crystal  space group  system  method  remark  result
BiVO3F  P21/c  -  r2SCAN+U  -  shear modulus 37.8 GPa; Young's modulus 94.7 GPa; Poisson ratio 0.25; density 6.56 g/cm³; hydrostatic bulk modulus 58.7 GPa; universal anisotropy index 0.86
ZnBaGe  P6_3/mmc  -  r2SCAN + SOC  The undoped crystal's own electrons and holes change the coefficient by 10 μV/K or more up to 10²¹ per cm³ at 300 K, up to 10²¹ at 600 K and up to 10²¹ at 900 K, and the second set's often at heavier doping and lower temperature too. Those values, of which some even have their sign reversed, hang on the overlap, and on giving electrons and holes the same relaxation time. r2SCAN can close a real gap. HSE06 gives these bands no gap  undoped Seebeck coefficient (300 K) -2 μV/K; undoped Seebeck coefficient (600 K) -4 μV/K; undoped Seebeck coefficient (900 K) -1 μV/K
AlVO3  P21/m  -  r2SCAN+U  -  elastic constant (C11) 340 GPa; elastic constant (C12) 76.4 GPa; elastic constant (C13) 49.2 GPa; elastic constant (C22) 280 GPa; elastic constant (C23) 92.8 GPa; elastic constant (C33) 259 GPa
Al2Zn9La  I4_1/amd  -  r2SCAN  -  colour CIELAB (L*) 87; colour CIELAB (a*) 0.00; colour CIELAB (b*) 0.00; colour CIELAB (C*) 0.00
Sr4SnGeO8  C2/m  -  rigid-ion Morse (force field)  -  volume 14.0 Å³ per atom
Sr2Ca(PO4)2  R-3m  (0001) surface, ending in Sr over 3 O  r2SCAN  -  tensile surface stress averaged over directions 0.3 N/m
In6Zr3HfMg2  I4mm  3 GPa  r2SCAN  -  density of states within about 0.4 eV of the Fermi level 0.475 states/eV per atom
dysprosium pyrosilicate  P-1  -  r2SCAN  -  hole mass (at 14° from the normal to the ac plane) 7.9 m_e; hole mass (at 13° from a) 15 m_e
Ag6TeS2  C2/c  -  r2SCAN  -  electron density of states mass 0.17 m_e; effective density of conduction states at 300 K 1.8e+18 per cm³; distance to the next conduction band 0.88 eV; hole mass 0.36 m_e; hole density of states mass 1.1 m_e; effective density of valence states at 300 K 2.7e+19 per cm³
C13H9FN4O4  P-1  -  r2SCAN+rVV10  -  electron mass (at 12° from [110]) 5.0 m_e; electron mass (at 6° from [1−10]) 7.8 m_e; electron mass (at 7° from the normal to the ab plane) 37 m_e
Sn4Pd3  C2/m  (100)-oriented surface, Sn-terminated, with Pd beneath  r2SCAN  -  mean surface energy 0.93 J/m²; mean tensile surface stress averaged over directions 0.2 N/m
Ag2Ga2Se3S  C2  Si on Ga's site, in the growth that favours it most  r2SCAN with HSE06 band edges  -  formation energy with Fermi level in mid gap 0.57 eV
PdCo2P  Cmcm  -  r2SCAN  -  elastic constant (C44) 67.5 GPa; elastic constant (C55) 119 GPa; elastic constant (C66) 94.5 GPa
Sr6ScGaB6O18  R-3  calculated at 600 K  r2SCAN  -  lattice thermal conductivity (a) 1.4 W/(m K); lattice thermal conductivity (b) 1.4 W/(m K); lattice thermal conductivity (c) 1.9 W/(m K)
lithium aluminum diselenide  I-42d  -  r2SCAN+rVV10  -  density 3.48 g/cm³; energy above competing phases -92 meV/atom; cohesive energy 3.94 eV/atom
CsGe8H  P2_1/m  -  r2SCAN  -  density 5.01 g/cm³; energy above competing phases 36 meV/atom; cohesive energy 3.45 eV/atom
CuRhYGe2  I-4m2  -  r2SCAN  -  permittivity at 633 nm (ε1) -0.19; permittivity at 633 nm (ε2) 9.4
SrMoO4  P21/c  Ta substituting for Mo, 1 in 4  AM05  doubtful: it includes the strain energy of another functional's geometry  substitution energy 0.76 eV
BiInTi4N2  P-6m2  -  r2SCAN  -  bulk modulus 136 GPa
MgCaGe  P-62m  conduction electrons  r2SCAN + SOC  The undoped crystal's own electrons and holes change the coefficient by 10 μV/K or more up to 10¹⁸ per cm³ at 300 K, up to 10¹⁹ at 600 K and up to 10¹⁹ at 900 K, and the second set's often at heavier doping and lower temperature too. Those values hang on the gap, and on giving electrons and holes the same relaxation time. r2SCAN usually makes a gap too narrow. HSE06 gives these bands a gap of 0.24 eV  Seebeck coefficient at 900 K (doping 1e+18 per cm³) -84 μV/K; Seebeck coefficient at 900 K (doping 1e+19 per cm³) -146 μV/K; Seebeck coefficient at 900 K (doping 1e+20 per cm³) -207 μV/K; Seebeck coefficient at 900 K (doping 1e+21 per cm³) -117 μV/K
CaB2C6  Fmm2  -  perturbation theory (r2SCAN)  -  electronic permittivity, as AMSET was given it 10.2
Zn4Ag5  I4/mmm  -  r2SCAN  -  formation energy -0.02 eV per atom
Pb2In2S3Po2  P-3m1  +2.4% biaxial strain in the (0001) plane, other dimensions held  HSE06  -  computed band gap 0.48 eV
Al2B3P5  Imm2  -  PBEsol+SOC  doubtful: the gap is so narrow that the bands may be crossed or inverted  computed smallest direct gap 0.130 eV
K3RbSb2O5  Cm  -  r2SCAN  -  electrons per atom (filled shells, Sb 5p) 1.8; band centre from the valence band top (filled shells, Sb 5p) -2.81 eV; electrons per atom (filled shells, O 2p) 5.1; band centre from the valence band top (filled shells, O 2p) -1.81 eV
tau-manganese aluminum  -  (100)-oriented surface  r2SCAN  -  work function 4.10 eV
Pt3Ti4ZrSi8  Pm  Pt-site Co (CoPt) (site 2 of 3), 1 of 6 replaced  LDA  -  density of states within about 0.4 eV of the Fermi level 0.585 states/eV per atom
cubic MgS (100)/spinel MgSc2S4 (100) heterointerface, lattice match 2  -  -  r2SCAN+rVV10 with HSE06 band edges  -  valence offset (film less substrate) 0.724 eV; conduction offset (film less substrate) 1.95 eV
IrCo  I4_1/amd  -  r2SCAN  -  colour CIELAB (L*) 85; colour CIELAB (a*) -1; colour CIELAB (b*) -5; colour CIELAB (C*) 5
delta-Sb2Te  -  -  r2SCAN + SOC  The undoped crystal's own electrons and holes change the coefficient by 10 μV/K or more up to 10¹⁹ per cm³ at 300 K, up to 10²⁰ at 600 K and up to 10²⁰ at 900 K, and the second set's often at heavier doping and lower temperature too. Those values, of which some even have their sign reversed, hang on the gap, and on giving electrons and holes the same relaxation time. r2SCAN usually makes a gap too narrow  undoped Seebeck coefficient (300 K) 39 μV/K; undoped Seebeck coefficient (600 K) 13 μV/K; undoped Seebeck coefficient (900 K) -7 μV/K
Sn4CuV  P4/mcc  -  r2SCAN  -  electrons per atom (filled shells, V 3d) 4.0; band centre from the Fermi level (filled shells, V 3d) -1.57 eV; electrons per atom (filled shells, Cu 3d) 9.7; band centre from the Fermi level (filled shells, Cu 3d) -3.50 eV; electrons per atom (filled shells, Sn 5s) 1.6; band centre from the Fermi level (filled shells, Sn 5s) -7.07 eV
Fe2Nb  Fd-3m  -  r2SCAN  -  magnetisation 1.26 T; spin polarisation at Fermi level 47 %